Computed values

Sc3ZnS (#221) by DFT (LDA) → lowest optical phonon at the zone centre (negative if imaginary) 48.78 cm⁻¹
YCoSi3 (#107) by DFT (r2SCAN) → interband ε2 (3 eV) 17, interband ε2 (5 eV) 12
ErCd3 (#63), manganese dissolved at low concentration by DFT (r2SCAN) (remark: it replaces Cd; with a chemical potential of -0.17 eV for the replaced atom) → heat of solution from its element 0.49 eV
Ta2Co2Pd (#127) by DFT (r2SCAN) → reflectance (450 nm) 53 %, reflectance (550 nm) 52 %, reflectance (633 nm) 53 %, reflectance (650 nm) 53 %
Li2O (P42/mnm) by DFT-PBEsol → lattice constant a 4.286 Å, lattice constant c 3.061 Å, density 1.765 g/cm³, mean distance to the nearest neighbour 1.889 Å, shortest distance from O to its first shell of neighbours 1.889 Å, longest distance from O to its first shell of neighbours 1.909 Å; vs measured: Li2O (CaF2 type, Fm-3m): density 2.013 g/cm³
wurtz-stannite Cu2CdSiS4, cadmium vacancy by r2SCAN with HSE06 band edges (remark: further charges may be stable) → unpaired electrons (charge -1) 1, unpaired electrons (charge -2) 0.00
ZrRu2RhB (#123) by DFT (r2SCAN) → reflectance (450 nm) 56 %, reflectance (550 nm) 48 %, reflectance (633 nm) 47 %, reflectance (650 nm) 46 %
AuInS2 (P63/mmc) by DFT (r2SCAN) → band centre from the valence band top (filled shells, S 3p) -2.92 eV
AuPClF3 (#62) by r2SCAN+rVV10 → shear modulus 7.9 GPa, Young's modulus 20.1 GPa, Poisson ratio 0.28, density 4.95 g/cm³, hydrostatic bulk modulus 15.2 GPa, universal anisotropy index 0.39
Ac2HgOsO8 (#12) by DFT (r2SCAN) → mean Bader charge (Hg) 0.94 e, mean Bader charge (Ac) 2.37 e, mean Bader charge (Os) 2.96 e, mean Bader charge (O) -1.08 e
A15 tungsten(100) covered by aluminum(100) by r2SCAN+rVV10 → work of separation 4.44 J/m², shortest distance across 2.46 Å, contact potential -0.12 eV
Na2PdF5 (C2/m) by DFT (r2SCAN) → largest spin moment within a sphere 0.44 μB
Hf2Ga (#194) by DFT (r2SCAN) → electrons per atom (filled shells, Hf 5d) 3.1, band centre from the Fermi level (filled shells, Hf 5d) -1.73 eV, electrons per atom (filled shells, Ga 4s) 1.1, band centre from the Fermi level (filled shells, Ga 4s) -6.90 eV, electrons per atom (filled shells, Ga 4p) 2.4, band centre from the Fermi level (filled shells, Ga 4p) -2.55 eV
Sc6WO12 (R-3) by hybrid DFT (HSE06) → calculated least direct gap 4.84 eV, calculated band gap with spin-orbit coupling 4.61 eV, calculated least direct gap with spin-orbit coupling 4.68 eV
Rb3LiTl2I6 (#12) by r2SCAN+rVV10 → energy above hull 45 meV/atom, cohesive energy 2.75 eV/atom, density 4.67 g/cm³, formation energy with spin-orbit coupling -1.249 eV/atom
La4Ga3 (R-3) by DFT (r2SCAN) → interband ε2 (0.5 eV) 94, interband ε2 (0.75 eV) 53, interband ε2 (1 eV) 35, interband ε2 (1.25 eV) 33, interband ε2 (1.5 eV) 32, interband ε2 (2 eV) 23